Calculations on CrSnS3 in R-3, rhombohedral with r2SCAN+rVV10 yield a T_CW of 62 K. Calculations on Sr3LaMn2Ti2O12 in R-3m, rhombohedral with r2SCAN+U yield a T_CW of 542 K. With r²SCAN, we obtain for BaAgF6 in P-1, triclinic a T_CW of -15 K. Calculations on KVBrCl4 in C2/m, monoclinic with r2SCAN+U+rVV10 (remark: Some of its fitted couplings may be false, so none of these values can be relied on) yield a T_CW of 2.8 K. Calculations on Fe2O(PO4) in C2/c with r2SCAN+U yield a T_CW of 125 K. With r2SCAN+U, we obtain for MgFe(SeO4)2 in I-4m2, tetragonal a T_CW of -25 K. Calculations on Ti2I5Br in Amm2 with r2SCAN+U+rVV10 yield a T_CW of -234 K. With r2SCAN+U, we obtain for Ba2MgV2Si4O14 in P1, triclinic a T_CW of 172 K.